DFT results

According to r2SCAN meta-GGA, Sc4As3S (Cmmm) has an rms atomic displacement of scandium per Cartesian direction at 0 K of 0.046 Å, an rms atomic displacement of arsenic per Cartesian direction at 0 K of 0.038 Å and an rms atomic displacement of sulfur per Cartesian direction at 0 K of 0.049 Å.
According to r2SCAN meta-GGA, Ca2AgAu3 (Cm) has a ρλ figure of merit along the worst transport axis of 23.3 ×10⁻¹⁶ Ω m².
At the HSE06 hybrid DFT level, CoSc2IrO8 (Cmmm) shows a largest unsigned sphere-projected magnetic moment among cobalt sites of 2.91 μ_B, a largest unsigned sphere-projected magnetic moment among iridium sites of 0.70 μ_B and a largest unsigned sphere-projected magnetic moment among oxygen sites of 0.15 μ_B.
According to r2SCAN with spin–orbit coupling, mobile holes (h⁺) in layered perovskite RbLaNb2O7 (Imma) (remark: The holes are so heavy that they may hop rather than move in bands, which the calculation assumes) has a Seebeck coefficient α for a doping density of 1e+18/cm³ at 600 K of 810 μV K⁻¹, a Seebeck coefficient α for a doping density of 1e+19/cm³ at 600 K of 612 μV K⁻¹, a Seebeck coefficient α for a doping density of 1e+20/cm³ at 600 K of 414 μV K⁻¹ and a Seebeck coefficient α for a doping density of 1e+21/cm³ at 600 K of 221 μV K⁻¹.
At the r2SCAN meta-GGA level, the Ga 2p core level of CoGaGe (P4/nmm) (reference: gallium, in space group 64) shows a binding energy relative to the Fermi level of 1116.37 eV, a core-level shift of -0.03 eV, an initial-state core-level shift of -0.16 eV and a final-state screening contribution to the chemical shift of 0.14 eV.
According to r2SCAN meta-GGA, NbAl4 (Cmcm) has an rms electron velocity at the Fermi level of 4.02 10⁵ m/s, an a-axis plasma frequency of 3.11 eV, a plasma frequency ω_p along b of 3.34 eV and an intraband plasma frequency for c-axis polarisation of 3.93 eV.
At the r2SCAN and r2SCAN+rVV10 level, Cd2ZnTe3 (Cc) (remark: signs depend on the cell's orientation) shows a linear EO (Pockels) coefficient r33 of -5.63 pm/V, a linear EO (Pockels) coefficient r11 of 4.03 pm/V, a linear EO (Pockels) coefficient r21 of -3.99 pm/V, a linear EO (Pockels) coefficient r62 of -3.98 pm/V, a linear EO (Pockels) coefficient r23 of 2.86 pm/V and a linear EO (Pockels) coefficient r42 of 2.84 pm/V.
At the HSE06 hybrid DFT level, SrMg2H6 (P4/mmm) (at 4 GPa) shows a softest optical mode frequency at q = 0 (negative if unstable) of 174.6 1/cm.
At the r2SCAN meta-GGA level, PaUSbN2 (I4mm) shows a net magnetization of 0.40 μ_B/atom.
At the r2SCAN with HSE06 band edges level, an actinium vacancy in TmAcWO6 (P312) (at the defect's most favorable μ limit) shows a defect formation energy at the valence band maximum (q = +1) of 4.16 eV and a defect formation energy at the valence band maximum (q = -3) of 10.08 eV.
At the r2SCAN+rVV10 level, a cubic TmAu(110)/cubic BAs(110) junction shows a shortest interatomic distance across the interface of 2.64 Å and an interface dipole (ID) of -1.64 eV.
At the r2SCAN meta-GGA level, Mg2IrIn (P63/mmc) shows a width of the photon-energy range with hyperbolic dispersion of 0.00 eV and an average interband contribution to Im(ε) in the 800–2500 nm range of 27.